Computed values

Within r2SCAN, tetragonal ZnCaAsF (No. 129) is found to have an elastic tensor component C11 of 152 GPa, an elastic tensor component C12 of 22.7 GPa, an elastic tensor component C13 of 38.7 GPa, an elastic tensor component C33 of 97.0 GPa, an elastic tensor component C44 of 30.1 GPa and an elastic tensor component C66 of 22.2 GPa.
Within r2SCAN, tetragonal MnCu2SbS4 (No. 121) is found to have an elastic tensor component C11 of 83.6 GPa, an elastic tensor component C12 of 61.6 GPa, an elastic tensor component C13 of 56.4 GPa, an elastic tensor component C33 of 80.4 GPa, an elastic tensor component C44 of 2.1 GPa and an elastic tensor component C66 of 11.5 GPa.
Within r2SCAN, monoclinic Pd2Mg3Sr2 (No. 12) is found to have an elastic tensor component C44 of 27.8 GPa, an elastic tensor component C55 of 20.0 GPa, an elastic tensor component C66 of 24.9 GPa, an elastic tensor component C15 of 3.2 GPa, an elastic tensor component C25 of 1.8 GPa and an elastic tensor component C35 of 4.4 GPa.
monoclinic Sn2In2Ba2As (No. 12) was studied in r2SCAN, where its elastic tensor component C46 equals 4.1 GPa.
Within r2SCAN, tetragonal Ni6Ca2As5 (No. 139) is found to have an elastic tensor component C11 of 195 GPa, an elastic tensor component C12 of 56.9 GPa, an elastic tensor component C13 of 73.4 GPa, an elastic tensor component C33 of 148 GPa, an elastic tensor component C44 of 49.9 GPa and an elastic tensor component C66 of 25.5 GPa.
monoclinic C8H14INO2Si (No. 4) was studied in r²SCAN+rVV10, where its elastic tensor component C11 equals 20.6 GPa, its elastic tensor component C12 equals 2.7 GPa, its elastic tensor component C13 equals 9.5 GPa, its elastic tensor component C22 equals 21.1 GPa, its elastic tensor component C23 equals 7.1 GPa and its elastic tensor component C33 equals 19.1 GPa.
orthorhombic Al3GaSr4 (No. 25) was studied in r2SCAN, where its elastic tensor component C11 equals 81.3 GPa, its elastic tensor component C12 equals 13.4 GPa, its elastic tensor component C13 equals 18.0 GPa, its elastic tensor component C22 equals 47.9 GPa, its elastic tensor component C23 equals 25.5 GPa and its elastic tensor component C33 equals 39.3 GPa.
Within r²SCAN+rVV10, C16H26N2O7 (P1) is found to have an elastic tensor component C11 of 59.0 GPa, an elastic tensor component C12 of 10.0 GPa, an elastic tensor component C13 of 7.2 GPa, an elastic tensor component C22 of 22.3 GPa, an elastic tensor component C23 of 8.2 GPa and an elastic tensor component C33 of 26.4 GPa.
triclinic C5H18N2O21Se6V3 (No. 1) was studied in r²SCAN+U+rVV10, where its elastic tensor component C44 equals 11.3 GPa, its elastic tensor component C55 equals 15.9 GPa, its elastic tensor component C66 equals 20.7 GPa, its elastic tensor component C14 equals 0.2 GPa, its elastic tensor component C15 equals 1.8 GPa and its elastic tensor component C16 equals 3.7 GPa.
rhombohedral Co2Mn3 (No. 166) was studied in r2SCAN, where its elastic tensor component C11 equals 256 GPa, its elastic tensor component C12 equals 65.3 GPa, its elastic tensor component C13 equals 44.0 GPa, its elastic tensor component C33 equals 291 GPa, its elastic tensor component C44 equals 70.8 GPa and its elastic tensor component C14 equals -40.8 GPa.
monoclinic NH4BAsO4F (No. 9) was studied in r²SCAN+rVV10, where its elastic tensor component C11 equals 71.8 GPa, its elastic tensor component C12 equals 41.1 GPa, its elastic tensor component C13 equals 21.7 GPa, its elastic tensor component C22 equals 107 GPa, its elastic tensor component C23 equals 19.7 GPa and its elastic tensor component C33 equals 53.5 GPa.
wurtzite-derived BeSiN2 was studied in r2SCAN, where its elastic tensor component C11 equals 527 GPa, its elastic tensor component C12 equals 125 GPa, its elastic tensor component C13 equals 79.2 GPa, its elastic tensor component C22 equals 490 GPa, its elastic tensor component C23 equals 78.3 GPa and its elastic tensor component C33 equals 542 GPa.
LaRu2B2 (Fddd) was studied in r2SCAN, where its elastic tensor component C44 equals 44.1 GPa, its elastic tensor component C55 equals 56.1 GPa and its elastic tensor component C66 equals 76.6 GPa.
tetragonal SnAu4Ba2Ge3 (No. 115) was studied in r2SCAN, where its elastic tensor component C11 equals 106 GPa, its elastic tensor component C12 equals 44.0 GPa, its elastic tensor component C13 equals 62.4 GPa, its elastic tensor component C33 equals 104 GPa, its elastic tensor component C44 equals 33.9 GPa and its elastic tensor component C66 equals 24.8 GPa.
Within r2SCAN, Y2Pd3Si2 (C2/m) is found to have an elastic tensor component C11 of 194 GPa, an elastic tensor component C12 of 104 GPa, an elastic tensor component C13 of 52.4 GPa, an elastic tensor component C22 of 176 GPa, an elastic tensor component C23 of 102 GPa and an elastic tensor component C33 of 229 GPa.
Within r2SCAN, Sc5ZrP6 (C2/m) is found to have an elastic tensor component C44 of 89.3 GPa, an elastic tensor component C55 of 89.0 GPa, an elastic tensor component C66 of 75.3 GPa, an elastic tensor component C15 of -19.6 GPa, an elastic tensor component C25 of 19.7 GPa and an elastic tensor component C35 of -0.1 GPa.